Computed values

We ran r²SCAN on Cu$_6$Sn$_5$ with 4/10 of the Sn sublattice occupied by Bi (remark: it fails the test of stability) and found that its ΔV/V on formation from the elements is -8.39 %, its formation energy is 0.0496 eV/atom and its energy relative to competing phases is 0.0779 eV/atom.
When Au$_2$Al with 6/16 of the Au sublattice occupied by Cu is calculated with r²SCAN, the ΔV/V on formation from the elements is -3.58 %, the formation energy is -0.296 eV/atom and the energy relative to competing phases is -0.0029 eV/atom.
We ran r²SCAN on AgIn2 with Bi on 5 of 16 In sites (remark: it fails the test of stability) and found that its ΔV/V on formation from the elements is -5.71 %, its formation energy is 0.0174 eV/atom and its energy relative to competing phases is 0.059 eV/atom.
We ran r²SCAN on solid Pd$_5$In$_3$ and found that its ΔV/V on formation from the elements is -12.8 %, its formation energy is -454.4 kJ/mol, its energy relative to competing phases is -10.4 kJ/mol, its Young's modulus is 100 GPa, its bulk modulus (K) is 143 GPa and its shear modulus is 36 GPa.
We ran r²SCAN on FeAl$_6$ co-doped with Co (2 of 4 Fe sites) and Ga (10 of 24 Al sites) (remark: it fails the test of stability) and found that its ΔV/V on formation from the elements is -8.99 %, its formation energy is -0.0812 eV/atom and its energy relative to competing phases is 0.0869 eV/atom.
We ran r²SCAN on solid AgIn$_2$ and found that its ΔV/V on formation from the elements is -3.84 %, its formation energy is -12.63 kJ/mol and its energy relative to competing phases is -4.83 kJ/mol.
We ran r²SCAN on Cu$_3$Al co-doped with Au (9 of 18 Cu sites) and Pb (1 of 6 Al sites) and found that its ΔV/V on formation from the elements is -2.87 %, its formation energy is -0.167 eV/atom and its energy relative to competing phases is 0.038 eV/atom.
We ran r²SCAN on Au$_2$Ga co-doped with Ni (3 of 16 Au sites) and Al (1 of 8 Ga sites) and found that its ΔV/V on formation from the elements is -5.54 %, its formation energy is -0.1653 eV/atom and its energy relative to competing phases is 0.0579 eV/atom.
We ran r²SCAN on Pd$_2$Sn co-doped with Ni (8 of 16 Pd sites) and Bi (4 of 8 Sn sites) (remark: it fails the test of stability) and found that its ΔV/V on formation from the elements is -16.4 %, its formation energy is -0.168 eV/atom and its energy relative to competing phases is 0.13 eV/atom.
We ran r²SCAN on AuZn with Pt on 5 of 10 Au sites and In on 1 of 10 Zn sites (remark: it fails the test of stability) and found that its ΔV/V on formation from the elements is -4.29 %, its formation energy is -0.393 eV/atom and its energy relative to competing phases is 0.038 eV/atom.
When Ni$_3$Ga$_4$ with 5/24 of the Ni sublattice occupied by Cu is calculated with r²SCAN, the ΔV/V on formation from the elements is -14.9 %, the formation energy is -0.333 eV/atom and the energy relative to competing phases is 0.046 eV/atom.
We ran r²SCAN on PtGa co-doped with Ni (1 of 12 Pt sites) and Al (6 of 12 Ga sites) and found that its ΔV/V on formation from the elements is -10.6 %, its formation energy is -0.866 eV/atom and its energy relative to competing phases is 0.0034 eV/atom.